First-principles data

We ran r²SCAN on monoclinic In2CuAgNi4 (Pm) and found that its volume of the unit cell (8 atoms) is 109.4 Å³.
When KFeCl4 (P21/c) is calculated with HSE06, the volume of the unit cell is 756.0 Å³, the number of atoms in the cell is 24 and the volume per atom is 31.50 Å³.
We ran GFN1-xTB (tight binding) on rhombohedral HgPb3Se3Te (R3m) and found that its volume of the unit cell (hexagonal axes) is 628.0 Å³ and its number of atoms in the cell is 24.
When monoclinic Nb2Te (C2/m) is calculated with r2SCAN+D4, the volume of the unit cell (Z = 8) is 495.8 Å³ and the volume per atom is 20.66 Å³.
When orthorhombic Al4IrRhLa2 (Amm2) is calculated with r²SCAN, the volume of the unit cell is 333.1 Å³, the number of atoms in the cell is 16 and the volume per atom is 20.82 Å³.
We ran r²SCAN on tetragonal MnAcPO (P4/nmm) and found that its volume of the unit cell (Z = 2) is 157.0 Å³.
When rhombohedral palladium(II) bromide (R-3) is calculated with r²SCAN, the volume of the unit cell (hexagonal axes) is 1531 Å³ and the number of formula units Z is 18.
When LiV3Cl8 (R-3m) is calculated with r2SCAN+U+rVV10, the volume of the unit cell (hexagonal axes) is 769.7 Å³, the number of atoms in the cell is 36 and the volume per atom is 21.38 Å³.